DFT results

Ga4P3N in P-43m / PET-MAD-S 1.6 (machine-learned potential) / volume of the unit cell: 141.8 Å³ / number of atoms in the cell: 8
monoclinic InSbO4 in P21/c, No. 14 / r2SCAN meta-GGA / unit-cell volume (12 atoms): 146.6 Å³
orthorhombic K2PdS2 in Immm, No. 71 / r²SCAN+rVV10 / unit cell volume (10 atoms): 236.5 Å³
tetragonal WAlBi in I4mm, No. 107 / PET-OMat-S (machine-learned potential) / unit cell volume (6 atoms): 114.0 Å³ / volume per atom: 18.99 Å³
Chevrel-phase LaMo6S8 / r2SCAN meta-GGA / cell volume (hexagonal axes): 846.4 Å³ / number of atoms in the cell: 45
ZnCo2O4 in P2/m / r2SCAN meta-GGA / cell volume V: 66.29 Å³ / number of formula units Z: 1
monoclinic Ca2VAsO7 in Cm, No. 8 / DFT (PBEsol) / unit cell volume (Z = 2): 317.7 Å³
Cs2Na2OIBr in I4mm / DFT-LDA / cell volume V (14 atoms): 421.0 Å³
tetragonal MnIrCoAl in P4/nmm, No. 129 / r2SCAN meta-GGA / unit cell volume: 103.2 Å³ / number of atoms in the cell: 8
hexagonal VGe2 in P6222, No. 180 / MACE-MPA-0 (machine-learned potential) / cell volume V (Z = 3): 131.8 Å³
rhombohedral FeF4 in R-3c, No. 167 / r²SCAN+U / conventional cell volume (hexagonal axes, Z = 18): 1128 Å³
monoclinic HgCdSe2 in Cm, No. 8 / r2SCAN meta-GGA / volume of the unit cell: 467.1 Å³ / number of formula units Z: 4